At the rigid-ion Morse (force field) level, ZrSnO4 [I-4m2] shows a unit cell volume (Z = 2) of 165.3 Å³ and a volume per atom of 13.77 Å³.

At the PET-OMat-S (machine-learned potential) level, K2SnCd2Te4 [C2/m] shows a unit cell volume of 654.0 Å³ and a number of formula units Z of 2.

According to HSE, ScZnAg2 [P4mm] has a unit-cell volume of 72.63 Å³, a number of atoms in the cell of 4 and a volume per atom of 18.16 Å³.

At the GGA-PBE level, cubic PbTiO3 shows a volume of the conventional unit cell (5 atoms) of 62.98 Å³.

According to HSE, KInHf2N4 [R-3m] has a cell volume (hexagonal axes) of 325.9 Å³ and a number of formula units Z of 3.

At the r²SCAN+rVV10 level, Hg4SiO4 [P-1] shows a cell volume V (36 atoms) of 617.4 Å³ and a volume per atom of 17.15 Å³.

According to HSE06+D3, Li2ThN2 [P-3m1] has a cell volume V of 61.60 Å³ and a number of atoms in the cell of 5.

According to r²SCAN, CuPt-ordered InGaSb2 [R3m] has a volume of the conventional unit cell (hexagonal axes) of 384.8 Å³ and a number of atoms in the cell of 12.

At the PET-MAD-S 1.6 (machine-learned potential) level, In2Ga3N5 [R3m] shows a conventional cell volume (hexagonal axes) of 390.8 Å³ and a number of atoms in the cell of 30.

At the GGA-PBEsol level, Al6BSb7 [R3m] shows a unit cell volume (hexagonal axes, Z = 3) of 1166 Å³.

At the r²SCAN+rVV10 level, AsTeO4Br [P2_1/m] shows a volume of the unit cell of 233.9 Å³ and a number of formula units Z of 2.

According to MACE-MPA-0 (machine-learned potential), Au3Cu3Sn5Sb [P3m1] has a volume of the conventional unit cell of 261.0 Å³ and a number of atoms in the cell of 12.